crystal  symmetry  system  method  lowest optical phonon at the zone centre (negative if imaginary) [cm⁻¹]
Nb2SrBa3O9  P-3m1, #164  -4.5% biaxial strain in the (10-10) plane  SevenNet-0 (machine-learned potential)  -107.4